crystal	space group	method	result
La5N4F	Immm, #71	r2SCAN	Vzz(F) 0.86 ×10²¹ V/m²; EFG asymmetry parameter η at the F site 0.38
PdTi2S4	Fd-3m	r2SCAN	Vzz(Pd) 0.00 ×10²¹ V/m²; Vzz(Ti) 0.00 ×10²¹ V/m²; Vzz(S) 2.36 ×10²¹ V/m²; EFG asymmetry parameter η at the S site 0.00; S quadrupolar coupling magnitude 3.96 MHz; highest nuclear quadrupole resonance frequency of sulfur 1.98 MHz